Computed values

When Fr2CuCl5 [P4/mmm] is calculated with DFT-PBEsol (remark: another spin order may be lower), the total spin moment is 0.73 μB per formula unit. We ran DFT-r2SCAN on Sc3CoSn [P6_3/mmc] and found that its total spin moment per formula unit is 0.00 μB.